Sc2TaNbO8 in Cm; MACE-MPA-0+D3(BJ) (machine-learned potential); conventional cell volume (24 atoms): 334.0 Å³
Na6Ag7 in R-3m; optB88-vdW; conventional cell volume (hexagonal axes, Z = 3): 862.3 Å³
TiVAl6 in P4/mmm; PET-MAD-S 1.6 (machine-learned potential); unit cell volume (Z = 1): 119.9 Å³
Sc2MnFeSi2 in P-4m2; SevenNet-l3i5 (machine-learned potential); unit-cell volume (Z = 1): 96.28 Å³
HfNbSn in Fmm2; HSE; cell volume: 242.7 Å³; number of atoms in the cell: 12
Y3Mn5O12 in Pm; r²SCAN; volume of the conventional unit cell: 215.8 Å³; number of atoms in the cell: 20
Mn3Al5 in P4/mmm; rMS-RPBEl; unit-cell volume (Z = 1): 105.8 Å³; volume per atom: 13.22 Å³
Cd5BeS3Se3 in P3m1; MACE-MPA-0 (machine-learned potential); cell volume V (12 atoms): 311.5 Å³
Mn5Fe2S8 in Pm; r²SCAN; volume of the unit cell (Z = 1): 322.8 Å³; volume per atom: 21.52 Å³
CaIrB in P-6m2; PET-OMat-S (machine-learned potential); unit-cell volume (3 atoms): 51.07 Å³
calcium titanate (CaTiO3) in Imma; SevenNet-l3i5 (machine-learned potential); unit cell volume: 230.2 Å³; number of atoms in the cell: 20
CuIn4AlTe8 in P-42m; r²SCAN+D3(BJ)-ATM; volume of the unit cell: 472.2 Å³; number of atoms in the cell: 14
IrRhPb4 in P4/mmm; r²SCAN; unit cell volume: 145.7 Å³; number of formula units Z: 1
TiAu in P4/mmm; r²SCAN; unit cell volume: 33.82 Å³; number of formula units Z: 1; volume per atom: 16.91 Å³
niobium nitride (NbN) in P-62m; r²SCAN; unit cell volume: 68.76 Å³; number of formula units Z: 3
SiGe in Pmma; DFT-LDA; unit-cell volume: 84.42 Å³; number of formula units Z: 2; volume per atom: 21.11 Å³